Calculations on Zn₂MgBa₂ (No. 15) with r2SCAN meta-GGA yield an electrons per atom (filled shells, Ba 5p) of 6.0, a band centre from the Fermi level (filled shells, Ba 5p) of -14.17 eV, an electrons per atom (filled shells, Zn 3d) of 10 and a band centre from the Fermi level (filled shells, Zn 3d) of -7.29 eV. With r2SCAN with spin–orbit coupling, we obtain for electrons in SnMg₆O₈ (No. 225) a Seebeck coefficient at 600 K (doping 1e+18 per cm³) of -454 μV/K, a Seebeck coefficient at 600 K (doping 1e+19 per cm³) of -260 μV/K and a Seebeck coefficient at 600 K (doping 1e+20 per cm³) of -97 μV/K. Calculations on Pd₃ErS₄ (No. 223) with DFT (PBEsol) yield a density of states within about 0.4 eV of the Fermi level of 0.868 states/eV per atom, a spin polarisation near the Fermi level of -74.46 % and a largest spin moment on one atom of 2.508 μB. With r2SCAN meta-GGA, we obtain for NpFe2Si2 (I4/mmm) (remark: metallic, and in good metals electrons carry most of the heat) a bulk over shear modulus of 1.65, a longitudinal sound speed of 4.77 km/s, a transverse sound speed of 2.76 km/s, a mean sound speed of 3.06 km/s, a Debye temperature of 364 K and a minimum lattice thermal conductivity of 0.91 W/(m K). With r2SCAN meta-GGA, we obtain for beta-Na2S2 (P63/mmc) a bulk modulus of 28 GPa. Calculations on Ga₄CuIr₃La₂ (No. 115) with r2SCAN meta-GGA yield a field gradient Vzz (La) of 5.33 ×10²¹ V/m², a field gradient's asymmetry (La) of 0.64, a quadrupole coupling size (La) of 26.6 MHz, a highest NQR line (La) of 5.44 MHz, a field gradient Vzz (Cu) of 4.45 ×10²¹ V/m² and a field gradient's asymmetry (Cu) of 0.00. Calculations on Rh₂PdCdO₆ (No. 65) with r2SCAN meta-GGA yield a resistivity times mean free path along worst axis of 54.5 ×10⁻¹⁶ Ω m² and a spin polarisation of current of -23 %. With r2SCAN+U, we obtain for CaNiSe₂O₈ (No. 148) an electron mass (in the ab plane) of 0.47 m_e and an electron mass (along c) of 0.59 m_e. Calculations on Ni₃Ta₂Cs₃S₈ (No. 5) with r2SCAN+rVV10 yield an energy above hull of 36 meV/atom, a cohesive energy of 4.77 eV/atom, a density of 4.70 g/cm³ and a formation energy with spin-orbit coupling of -1.118 eV/atom. With r2SCAN+rVV10, we obtain for IrTa₂Se₆ (No. 12) a reflectance (450 nm) of 37 %, a reflectance (550 nm) of 33 %, a reflectance (633 nm) of 32 % and a reflectance (650 nm) of 32 %. With r2SCAN with spin–orbit coupling, we obtain for CuNiSnS4 (Imma) an orbital moments (spins along b, Ni) of 0.048 μB. Calculations on TaTeS (No. 11) with r2SCAN+rVV10 yield a states at Fermi level with spin-orbit coupling of 0.42 per eV per atom. Calculations on Fe₃V₄Ti₂C₃ (No. 15) with r2SCAN meta-GGA yield a resistivity times mean free path along worst axis of 25.8 ×10⁻¹⁶ Ω m² and a spin polarisation of current of 13 %. Calculations on SnNiSc (No. 189) with r2SCAN meta-GGA yield a reflectance (450 nm) of 49 %, a reflectance (550 nm) of 50 %, a reflectance (633 nm) of 53 % and a reflectance (650 nm) of 53 %. Calculations on the (001) surface of K3FeO3 (C2/m) (ending in half a plane of K over K, from the bulk band edges) with HSE06 hybrid DFT (remark: The ionisation energy lies outside the usual range, so it may be wrong) yield a surface electron affinity of -1.30 eV. Calculations on Ba₂LiGeH (No. 11) with r2SCAN+rVV10 shifted to the HSE06 gap yield a computed onset above band gap of 0.16 eV, an onset of direct absorption at 10 per μm of 1.21 eV, a direct absorption at 589 nm of 45 per μm and an efficiency of an ideal solar cell 0.5 μm thick by direct absorption of 19.6 %.